Within the study of a defect (r2SCAN, against HSE06's band edges), the hydrogen interstitial (H_i) in cadmium orthosilicate (Cd2SiO4) (space group Fd-3m) is found to have an E_f(defect) at EF = (EV + EC)/2 for the most favorable chemical potentials of 0.01 eV. Within the study of a defect (r2SCAN, against HSE06's band edges), the sodium interstitial (Na_i) in Cd2OSe (space group I-42d) is found to have an E_f(defect) at EF = (EV + EC)/2 for the most favorable chemical potentials of -0.13 eV and an interstitial formation energy at mid-gap (elemental reference) of -1.35 eV. Within the study of a defect (r2SCAN+rVV10, against HSE06's band edges, with one trapped carrier's self-interaction removed), Sn on Bi's site in Sr4Bi2O (space group I4mm) is found to have an E_f(defect) at EF = (EV + EC)/2 for the most favorable chemical potentials of 0.34 eV. Within the study of a defect (r2SCAN, against HSE06's band edges), the nitrogen interstitial (N_i) in cubic indium(III) phosphide (space group F-43m) is found to have an E_f(defect) at EF = (EV + EC)/2 for the most favorable chemical potentials of 3.54 eV and an interstitial formation energy at mid-gap (elemental reference) of 2.51 eV. Within the study of a defect (r2SCAN+rVV10, against HSE06's band edges), In on Ge's site in orthorhombic GeS (space group Pnma) is found to have an E_f(defect) at EF = (EV + EC)/2 for the most favorable chemical potentials of 0.70 eV. Within the study of a defect (r2SCAN+rVV10, against HSE06's band edges), Sb on Te's site in Ge4TeSe3 (space group Pmn21) is found to have an E_f(defect) at EF = (EV + EC)/2 for the most favorable chemical potentials of 0.47 eV and a defect formation energy at mid-gap on the lowest-energy site under the most favorable growth conditions of 0.47 eV. The hydrogen interstitial (H_i) in AgCuBeSiTe4 (space group I-4) was studied in the study of a defect (r2SCAN, against HSE06's band edges), where its E_f(defect) at EF = (EV + EC)/2 for the most favorable chemical potentials equals 1.52 eV. Substitutional copper on the aluminum site (CuAl) in strontium dialuminate (SrAl4O7) (space group C2/c) was studied in the study of a defect (r2SCAN, against HSE06's band edges), where its E_f(defect) at EF = (EV + EC)/2 for the most favorable chemical potentials equals 0.99 eV.